Calculated properties

Mg<sub>3</sub>Co<sub>11</sub>As<sub>6</sub>P (space group Pm, no. 6) by PBE -> unit-cell volume (Z = 1) 275.3 Å³, volume per atom 13.11 Å³
γ-N by rev-vdW-DF2 -> unit-cell volume (4 atoms) 87.52 Å³, volume per atom 21.88 Å³
BrF (space group Cc, no. 9) by r²SCAN+rVV10 -> unit-cell volume (Z = 4) 175.4 Å³
SrGe<sub>2</sub> (space group P-3m1, no. 164) by PBE+D3(BJ) -> unit-cell volume (3 atoms) 75.29 Å³, volume per atom 25.10 Å³
Al<sub>2</sub>CO (space group Pmc2<sub>1</sub>, no. 26) by r²SCAN -> unit-cell volume (Z = 2) 88.64 Å³
Si<sub>7</sub>C (space group P-43m, no. 215) by GFN1-xTB (tight binding) -> unit-cell volume (8 atoms) 151.1 Å³
Cs<sub>2</sub>PbHgBr<sub>6</sub> (space group Fm-3m, no. 225) by r²SCAN+rVV10 -> unit-cell volume (40 atoms) 1486 Å³
In<sub>4</sub>N<sub>3</sub>Sb (space group P3m1, no. 156) by PBEsol -> unit-cell volume 153.0 Å³, number of atoms in the cell 8, volume per atom 19.13 Å³
NaSr<sub>4</sub>Ta<sub>3</sub>O<sub>12</sub> (space group Im-3m, no. 229) by r²SCAN -> unit-cell volume (Z = 2) 536.1 Å³, volume per atom 13.40 Å³
Pb2Zn3S4Se (space group R3m) by PET-OMAD-S (machine-learned potential) -> unit-cell volume (hexagonal axes, 30 atoms) 745.2 Å³
RbNa<sub>2</sub>P (space group Pmmn, no. 59) by r²SCAN0 -> unit-cell volume (Z = 2) 236.7 Å³
Cs<sub>2</sub>SnCl<sub>5</sub>Br (space group I4mm, no. 107) by mBEEF -> unit-cell volume (Z = 2) 617.0 Å³
SrMgZn<sub>3</sub> (space group I-4m2, no. 119) by BEEF-vdW -> unit-cell volume (Z = 2) 230.3 Å³, volume per atom 23.03 Å³
Ca<sub>3</sub>RuO<sub>5</sub> (space group P-1, no. 2) by r²SCAN -> unit-cell volume 236.0 Å³, number of formula units Z 2, volume per atom 13.11 Å³
CaZn2N2 (space group P-3m1) by HSE06 -> unit-cell volume (5 atoms) 61.65 Å³
HfSn<sub>2</sub>S<sub>6</sub> (space group R-3, no. 148) by r²SCAN+D3(BJ) -> unit-cell volume (hexagonal axes, 27 atoms) 623.7 Å³, volume per atom 23.10 Å³